Computed values

Q: What does r2SCAN give for monoclinic barium indium tantalum oxide (BaInTaO5) (C2/c)?
A: The E above hull is 96 meV per atom, the cohesive energy E_c is 6.09 eV/atom, the ρ is 6.80 g/cm^3 and the ΔH_f (incl. SOC) is -2.760 eV/atom.

Task: estimate the r2SCAN result for cubic intermetallic Sr3Rh4Sn4 (I-43m).
Answer: E_f -0.7 eV/atom

Task: estimate the r2SCAN result for a (101) slab of orthorhombic magnesium tin oxide (MgSn2O3) (Pnma) (Sn termination above O).
Answer: surface LUMO depth below the bulk conduction band minimum 0.41 eV and mean of the two principal surface stresses (tension positive) 0.7 N/m

Q: What does r2SCAN give for a NbPtSi contact to InAlP2 (001)?
A: The interface energy is 1.17 J/m².

Q: What does HSE06 give for triclinic yttrium zirconium oxide (YZr4O9) (P1)?
A: The calculated E_g^dir is 1.06 eV.

Q: What does HSE06 give for K2HgSnTe4 (I-42m)?
A: The calculated E_g^dir is 1.46 eV and the calculated band gap including spin-orbit coupling is 1.03 eV.

Task: estimate the r2SCAN result for a (001) slab of monoclinic barium gallium oxide (Ba6Ga2O) (P21/c) (a half layer of O termination above 2 Ba).
Answer: electron work function 2.2 eV

Task: estimate the r2SCAN result for Na2NpO2Cl4 (C2/m).
Answer: size of the spin moment per neptunium atom with spin-orbit interaction included 0.73 μ_B and net spin magnetic moment including spin–orbit interaction 0.92 μB per formula unit

Task: estimate the HSE06 result for C16H18ClNO3 (P-1).
Answer: calculated E_g^dir 2.20 eV and calculated band gap including spin-orbit coupling 1.90 eV

Q: What does r2SCAN give for tetragonal intermetallic La2NiPd3Ga4 (P-4m2)?
A: The interband contribution to ε_2 at 0.5 eV is 91, the interband contribution to ε_2 at 0.75 eV is 56, the interband contribution to ε_2 at 1 eV is 37, the interband contribution to ε_2 at 1.25 eV is 26, the interband contribution to ε_2 at 1.5 eV is 18 and the interband contribution to ε_2 at 2 eV is 13.

Q: What does r2SCAN+rVV10 give for solid ethanol (C2H6O) (Pc)?
A: The nearest-neighbour bond length d(H–O) is 0.99 Å and the nearest-neighbour bond length d(C–H) is 1.09 Å.

Task: estimate the HSE06 + spin-orbit coupling result for electron carriers in monoclinic gallium titanium oxide (Ga2TiO5) (C2/c).
Answer: S at carrier concentration 1e+18 cm⁻³ and T = 600 K -688 μV K⁻¹, S at carrier concentration 1e+19 cm⁻³ and T = 600 K -490 μV K⁻¹, S at carrier concentration 1e+20 cm⁻³ and T = 600 K -292 μV K⁻¹ and S at carrier concentration 1e+21 cm⁻³ and T = 600 K -102 μV K⁻¹

Task: estimate the r2SCAN result for Zr5GaSb2 (I4/mcm).
Answer: occupation n_5s per Sb atom 1.4, DOS-weighted average of E − E_F over occupied Sb 5s states -10.25 eV, occupation n_5p per Sb atom 3.6 and DOS-weighted average of E − E_F over occupied Sb 5p states -3.65 eV

Q: What does r2SCAN give for tetragonal zirconium molybdenum silicide (ZrMoSi) (I4/mmm)?
A: The PDOS(E_F) of zirconium 4d orbitals per eV per atom of Zr is 0.49, the PDOS(E_F) of molybdenum 4d orbitals per eV per atom of Mo is 0.66 and the PDOS(E_F) of silicon 3p orbitals per eV per atom of Si is 0.16.

Q: What does r2SCAN give for orthorhombic titanium vanadium germanide (Ti2VGe6) (C222)?
A: The shortest Ge–Ge bond length is 2.62 Å, the nearest-neighbour bond length d(V–Ge) is 2.62 Å and the nearest-neighbour bond length d(Ti–Ge) is 2.64 Å.

Q: What does PBEsol give for a neutral O vacancy (site 3 of 3) in V2AgO6 (P-1) (36-atom cell)?
A: The displacement d_max of the most displaced host atom is 0.596 Å.

Q: What does r2SCAN give for RbScO2 (R-3m) (at 600 K)?
A: The frequency at 50% cumulative lattice thermal conductivity is 91 1/cm and the frequency at 90% cumulative lattice thermal conductivity is 298 1/cm.

Task: estimate the r2SCAN+rVV10 with HSE06 band edges result for the P(Si) defect in orthorhombic SiS2.
Answer: charge-state transition level (+1/0) referenced to the VBM 2.04 eV, donor ionization energy (+1/0) 1.80 eV, acceptor ionization energy (0/-1) 2.37 eV and charge-state transition level (0/-1) under the CBM 1.47 eV

Task: estimate the r2SCAN result for tetragonal intermetallic Sr2Au4GaSn3 (P-4m2).
Answer: average Bader volume per Sr atom 20.1 Å³, average Bader volume per Au atom 27.9 Å³, average Bader volume per Ga atom 19.1 Å³ and average Bader volume per Sn atom 23.7 Å³

Task: estimate the r2SCAN+rVV10 result for amorphous Hf26.9Al6.7Si5.9O30.3N30.3 (remark: a learned potential made the glass).
Answer: mass density 8.10 g/cm^3

Task: estimate the r2SCAN result for orthorhombic cesium rubidium lead chloride (CsRbPb2Cl6) (Pmn21) (on the lattice of CsRbPb2Br6).
Answer: one-third of the trace of the high-frequency dielectric tensor 2.927 and zero-frequency electronic refractive index (directional average) 1.711

Task: estimate the r2SCAN+rVV10 with HSE06 band edges result for R-3 BaSnF6(01-12) on F-43m CdSe(110).
Answer: E_v(BaSnF6) - E_v(CdSe) -4.50 eV and E_c(BaSnF6) - E_c(CdSe) 1.86 eV

Q: What does HSE06 + spin-orbit coupling give for holes in tetragonal BPSe4 (I-4)?
A: The S at carrier concentration 1e+18 cm⁻³ and T = 600 K is 507 μV K⁻¹, the S at carrier concentration 1e+19 cm⁻³ and T = 600 K is 312 μV K⁻¹, the S at carrier concentration 1e+20 cm⁻³ and T = 600 K is 146 μV K⁻¹ and the S at carrier concentration 1e+21 cm⁻³ and T = 600 K is 95 μV K⁻¹.

Task: estimate the r2SCAN result for Ag6InGa8 (R-3).
Answer: density of states at the Fermi level 0.28 per eV per atom